First-principles data

(111)-oriented sulvanite-type copper tantalum telluride surface by r²SCAN (remark: may be polar) → surface energy 0.60 J/m2
NiC₄N₆ (nickel dicyanamide) in P4₂/mnm, tetragonal, B substitutional on C (BC), 1/16 substitution by PBEsol+DMFT → largest lasting moment of a d shell in the paramagnet 1.771 μB, largest instantaneous moment of a d shell 1.845 μB